Calculated properties

[r2SCAN] ScCoCu [Imma]: unsigned quadrupole coupling constant (QCC) of Co = 19.7 MHz, Co NQR frequency ν_NQR (highest line) = 3.80 MHz, electric field gradient (EFG) Vzz at copper nuclei = -5.18 ×10²¹ V/m², asymmetry parameter of the electric field gradient at Cu = 0.52, unsigned quadrupole coupling constant (QCC) of Cu = 27.6 MHz, Cu NQR frequency ν_NQR (highest line) = 14.4 MHz
[r2SCAN] La2Cu2AsO2Te [P4mm]: unsigned quadrupole coupling constant (QCC) of As = 93.9 MHz, As NQR frequency ν_NQR (highest line) = 46.9 MHz, electric field gradient (EFG) Vzz at oxygen nuclei = 0.60 ×10²¹ V/m², asymmetry parameter of the electric field gradient at O = 0.78, unsigned quadrupole coupling constant (QCC) of O = 0.372 MHz, O NQR frequency ν_NQR (highest line) = 0.102 MHz